Simulation summary

W₃SiGe₅ [C2]; PET-MAD-S 1.6 (machine-learned potential); lowest zone-centre optic mode frequency (negative when imaginary): 119.6 cm-1
CoCN₂ [P6₃/mmc]; PBEsol; lowest zone-centre optic mode frequency (negative when imaginary): 78.23 cm-1
Al₂CTe [P4̄m2]; MACE-MPA-0 (machine-learned potential) (remark: doubtful: it relaxed to a cell whose proportions differ from the given one's by over 8%); lowest zone-centre optic mode frequency (negative when imaginary): 104.4 cm-1
MgHg₂Zn₃S₆ [P3m1]; MACE-MPA-0+D3(BJ) (machine-learned potential); lowest zone-centre optic mode frequency (negative when imaginary): 21.12 cm-1
Sc2Se3 [Pnma], +4.5% biaxial strain in the (001) plane, other dimensions held; SevenNet-0 (machine-learned potential); lowest zone-centre optic mode frequency (negative when imaginary): 20.78 cm-1
Ag₂CS₃ [P2₁/m]; rVV10; lowest zone-centre optic mode frequency (negative when imaginary): 14.10 cm-1
SnS₂ [R3̄m]; rVV10; lowest zone-centre optic mode frequency (negative when imaginary): 24.88 cm-1
ZrTaNbRu₃ [P4mm]; PBEsol; lowest zone-centre optic mode frequency (negative when imaginary): 71.79 cm-1
TaNi₂Cu [Pmmm]; EAM (force field) (remark: doubtful: it relaxed to a cell whose proportions differ from the given one's by over 8%); lowest zone-centre optic mode frequency (negative when imaginary): 96.91 cm-1
nine-layer rhombohedral BaRuO₃, uniaxially strained by -1.2% along [112̄0]; PBEsol; lowest zone-centre optic mode frequency (negative when imaginary): 53.53 cm-1
CuAu-type CuInSe₂; PBEsol; lowest zone-centre optic mode frequency (negative when imaginary): 50.45 cm-1; mean κ_lat (T = 300 K): 8.460 W m⁻¹ K⁻¹; lattice thermal conductivity perpendicular to the c axis at 300 K: 8.819 W m⁻¹ K⁻¹; directionally averaged lattice thermal conductivity at 300 K without isotope scattering: 8.541 W m⁻¹ K⁻¹; vs observed: CuInSe2 (I-42d): thermal conductivity 0.086 W/(cm K) (273 K); CuInSe2 (chalcopyrite, I-42d): thermal conductivity 8.6 W/(m K)
B1 InN, uniaxially strained by +0.5% along [111]; LDA; lowest zone-centre optic mode frequency (negative when imaginary): 286.8 cm-1
Mg₂MnHgTe₄ [P3m1], keeping the Mg₂CdHgTe₄ lattice; PBEsol; lowest zone-centre optic mode frequency (negative when imaginary): 22.15 cm-1
Zr₂InAlC [P4/mmm]; PBEsol; lowest zone-centre optic mode frequency (negative when imaginary): 118.2 cm-1
Sn₂PbSi [P6̄m2]; HSE12s; lowest zone-centre optic mode frequency (negative when imaginary): 23.21 cm-1
Ga₃Al₄P₇ [I4̄m2]; r2SCAN; lowest zone-centre optic mode frequency (negative when imaginary): 66.32 cm-1; mean κ_lat (T = 300 K): 40.82 W m⁻¹ K⁻¹; lattice thermal conductivity perpendicular to the c axis at 300 K: 49.44 W m⁻¹ K⁻¹; directionally averaged lattice thermal conductivity at 300 K without isotope scattering: 41.86 W m⁻¹ K⁻¹
CsLaSTe [R3m]; PBEsol; lowest zone-centre optic mode frequency (negative when imaginary): 52.02 cm-1; relative permittivity ε_r (electronic contribution, averaged over directions): 5.876; static refractive index n(0) averaged over directions: 2.424; optical birefringence (extraordinary minus ordinary): -0.307
Sr₂BiF₂ [I4/mmm]; PBEsol; lowest zone-centre optic mode frequency (negative when imaginary): 71.00 cm-1
Rb₂PbCd₂Te₄ [C2/m]; PBEsol; lowest zone-centre optic mode frequency (negative when imaginary): 32.20 cm-1; relative permittivity ε_r (electronic contribution, averaged over directions): 7.802; static refractive index n(0) averaged over directions: 2.793
RbLiS [F4̄3m]; LDA; lowest zone-centre optic mode frequency (negative when imaginary): 155.7 cm-1
CdZn₃S₃Te [P3m1]; r2SCAN; lowest zone-centre optic mode frequency (negative when imaginary): 39.65 cm-1
V₃IrN [Pm3̄m]; BEEF-vdW; lowest zone-centre optic mode frequency (negative when imaginary): 129.5 cm-1
HfCoZn [Cmcm], uniaxially strained by +1.5% along [100]; PBEsol; lowest zone-centre optic mode frequency (negative when imaginary): 116.8 cm-1
Ti₂RhPtPb₂ [P6̄m2], keeping the Ti₂RhPtAl₂ lattice; HSE06; lowest zone-centre optic mode frequency (negative when imaginary): 71.32 cm-1